* BaMn₂Sn₂ in I4/mmm, tetragonal: DFT-r2SCAN solar absorptance of an opaque sample 53 %, visible transmittance T_vis at a film thickness of 10 nm 26 %, energy width ΔE of the hyperbolic window 0.00 eV, mean interband ε″ (800–2500 nm) 14
* Mo₃Pt₁₂Al in P4/mmm, tetragonal: DFT-PBEsol N(E) within ~0.4 eV of EF 0.954 states/eV per atom, spin polarization ratio near the Fermi energy 15.70 %, largest single-site spin moment (m_max) 1.348 μ_B
* Ni₇Ga in P6̄m2, hexagonal: DFT-r2SCAN magnetic polarization J 0.55 T, DOS spin polarization at EF -73 %
* Ca₂P₂Se₆ in P2₁/c, monoclinic, T = 600 K: DFT-r2SCAN size of cubic forces relative to harmonic forces in per cent for classical thermal motion 25, percent of heat-carrying phonon scattering due to four-phonon processes 23, percentage contribution of tunneling to thermal conductivity 39
* K₂AuAl₃Te₆ in C2/c, monoclinic: r²SCANh calculated Eg^dir 2.62 eV, mass density 4.58 g/cm3, energy relative to competing phases 5 meV atom⁻¹
* Tb₄RhCd in F4̄3m, cubic: DFT-r2SCAN bulk modulus B0 63 GPa
* Lu₂MoWN₆ in R3, rhombohedral: SevenNet-0 (machine-learned potential) average volume per atom 12.5 Å³/atom
* Fm-3m PbSe(100) on Fm-3m SrSe(100): r²SCAN+rVV10 with HSE06 band edges valence band step from the substrate to the film 1.33 eV, conduction band step from the substrate to the film -1.30 eV
* CaMg₅Sb₄ in P3̄m1, trigonal: r²SCAN+SOC spin splitting of the valence band 0.00 meV, valence-band spin-splitting coefficient α 0.00 eV Å, conduction-band spin splitting 0.00 meV, conduction-band spin-splitting coefficient α 0.00 eV Å
* stannite Cu₂ZnSiSe₄: r²SCAN+SOC (remark: The undoped crystal's own electrons and holes change the coefficient by 10 μV/K or more up to 10¹⁸ per cm³ at 900 K, and the second set's often at heavier doping and lower temperature too. Those values hang on the gap, and on giving electrons and holes the same relaxation time. r2SCAN usually makes a gap too narrow. HSE06 gives these bands a gap of 1.50 eV) Seebeck tensor component Saa at 600 K without doping -453 μV/K, Seebeck tensor component Saa at 900 K without doping -302 μV/K, undoped c-axis Seebeck coefficient at 600 K -437 μV/K, undoped c-axis Seebeck coefficient at 900 K -300 μV/K
* Y₅NiS₄ in C2/m, monoclinic, (001) surface, NM calculation: DFT-r2SCAN surface formation energy 1.03 J/m2
* Au₇Al₅ in C2/m, monoclinic, Pd incorporated on the Au sublattice (Pd_Au) (next to 4 Al and 9 Au), substituted fraction x = 1/21: DFT-PBEsol substitutional energy -0.87 eV
* amorphous Si88Ca12 oxynitride with 51% N: r²SCAN+rVV10 (remark: a learned potential made the glass) ρ 2.70 g/cm3
* CaMgPt2P2 in Pmc21: DFT-r2SCAN volume-normalised absorption cross-section of a small spherical particle in water over 400–700 nm 9.4 μm²/μm³, volume-normalised absorption cross-section of a small spherical particle in water over 700–1350 nm 2.7 μm²/μm³
* Bi₂CrS₄ in C2/m, monoclinic: DFT-r2SCAN size of the spin moment per chromium atom with spin-orbit interaction included 3.31 μ_B, spin contribution to the total magnetic moment with SOC 3.89 μB per formula unit
* WMoSe₃S in P3m1, trigonal, carriers: holes: PBEsol, with HSE06's band energies percentage of hole resistivity due to acoustic phonon scattering (rounded to the nearest 5%) 40 %, hole density-of-states effective mass (HSE06 bands) 0.79 m0
* HfNb₂WC₄ in R3m, rhombohedral: DFT-PBEsol lowest optical phonon frequency at Γ (imaginary shown as negative) 86.57 cm⁻¹
* K₂NaAlF₆ in Fm3̄m, cubic, n-type conduction: HSE06+SOC max. power factor/τ (T = 300 K) 3.1 ×10¹⁰ W/(m K² s), max. power factor/τ (T = 600 K) 8.6 ×10¹⁰ W/(m K² s), max. power factor/τ (T = 900 K) 16 ×10¹⁰ W/(m K² s)
* Ag2CdSiTeSe3 in Cm: r²SCAN+rVV10 and r²SCAN band center of the strongest IR absorption 372 cm⁻¹, maximum IR mode intensity 387 km/mol, total infrared intensity 1531 km/mol, max. polar LO freq. 420 cm⁻¹
* BaIr₂P₂ in P3₂21, trigonal, elements: metals: r²SCAN+rVV10 (remark: another defect is cheaper) E_form of the lowest-energy stoichiometric antisite pair 7.24 eV
* Cd₂Zn₂SF₆ in Fd3̄m, cubic: DFT-r2SCAN average volume per atom 14.1 Å³/atom
* Ir6SnGe in P4/nbm: DFT-r2SCAN mass density 18.54 g/cm3, average nearest-neighbour interatomic distance 2.544 Å, lattice parameter a 5.351 Å, unit cell dimension c 8.410 Å
* Ge5S2Se3 in I4/mmm: MACE-MPA-0 (machine-learned potential) lowest optical phonon frequency at Γ (imaginary shown as negative) -110.8 cm⁻¹
* Ac₃V₂N₆ in I4/mmm, tetragonal: DFT-r2SCAN vanadium electric field gradient (Vzz) 4.60 ×10²¹ V/m², asymmetry parameter η of the V EFG tensor 0.00, magnitude of the V quadrupole coupling constant 5.78 MHz, highest V NQR frequency 1.24 MHz